Computed values

* Ca2TaMoO6 (space group P21/c): r2SCAN+U shifted to the HSE06 gap n(0) 2.21, clamped-ion dielectric permittivity ε(∞) 4.89, real refractive index (589 nm) 2.32, birefringence in the long-wavelength limit 0.024, optical birefringence at 589 nm 0.030, absorption threshold for vertical transitions at α = 1 μm⁻¹ 3.01 eV